Ra3(AsO4)2 [R-3m] / r2SCAN / arsenic 4s occupation number per atom 0.5 / VBM-referenced center of mass of the occupied As 4s partial DOS -7.30 eV / arsenic 4p occupation number per atom 1.2 / VBM-referenced center of mass of the occupied As 4p partial DOS -3.80 eV / oxygen 2p occupation number per atom 5.1 / VBM-referenced center of mass of the occupied O 2p partial DOS -1.59 eV